First-principles data

According to r²SCAN+D3(BJ), LiMgP (R-3m) has an electron effective mass of 0.32 mₑ.
At the r²SCAN+rVV10 level, K<sub>2</sub>IBr (Pmmn) shows an electron effective mass of 0.37 mₑ.
At the r²SCAN+U level, ZnMnF<sub>5</sub> (P2<sub>1</sub>/c) shows an electron effective mass of 3.40 mₑ.
According to r²SCAN+D3(BJ), an atomically thin sheet of InSbTe<sub>3</sub> (Pnma) (layer count 1) has an electron effective mass of 0.69 mₑ.
At the LDA (VWN) level, Ti<sub>2</sub>Ir<sub>2</sub>BiSb (P-4m2) (remark: doubtful) shows an electron effective mass of 0.67 mₑ.
At the r²SCAN+U level, NaVO<sub>2</sub> (C2/m) shows an electron effective mass of 3.10 mₑ.
According to r²SCAN, ScNbO<sub>4</sub> (F-43m) has an electron effective mass of 1.03 mₑ.
At the r²SCAN level, TlRbLi<sub>2</sub>Te<sub>2</sub> (P4mm) shows an electron effective mass of 0.40 mₑ.
At the r²SCAN level, Rb<sub>2</sub>PO<sub>3</sub>F (Pnma) shows an electron effective mass of 0.49 mₑ.
At the rVV10 level, C8H8N2Se2 (C2/c) (at 3 GPa) shows an electron effective mass of 0.91 mₑ.
According to GGA-PBEsol, TiGeSe4O12 (P-1) (remark: doubtful) has an electron effective mass of 2.97 mₑ.
According to r²SCAN+rVV10, Fr<sub>2</sub>AgBiBr<sub>6</sub> (Fm-3m) has an electron effective mass of 0.30 mₑ.